| formula | symmetry | case | theory | result |
|---|---|---|---|---|
| Yb$_{2}$CrH$_{6}$ | Fm-3m | - | r2SCAN | energy above hull 20 meV/atom; cohesive energy 2.90 eV/atom; states at Fermi level 0.26 per eV per atom; unenhanced Sommerfeld coefficient 5.58 mJ/(mol K²); density 7.72 g/cm³; formation energy with spin-orbit coupling -0.508 eV/atom |
| Mg$_{4}$NiPt$_{5}$ | P4/mmm | - | r2SCAN | energy above hull 34 meV/atom; cohesive energy 4.72 eV/atom; states at Fermi level 0.45 per eV per atom; unenhanced Sommerfeld coefficient 10.6 mJ/(mol K²); density 12.53 g/cm³; formation energy with spin-orbit coupling -0.697 eV/atom |
| WPd2 | Immm | +3% biaxial strain in the (001) plane | PBEsol+DMFT | electronic heat capacity coefficient γ 4.371 mJ/(mol K²) |
| Zr$_{2}$Be$_{2}$Tl | Cmmm | - | r2SCAN, harmonic, at constant volume | harmonic heat capacity at 298 K by r2SCAN 104.0 J/(mol K) |